Compound; Symmetry; Functional; Cell volume (hexagonal axes) [Å³]; Number of formula units Z; Volume per atom [Å³]
rhombohedral Al4NPSb2; R3m; DFT-PBE; 544.4; 3; 22.68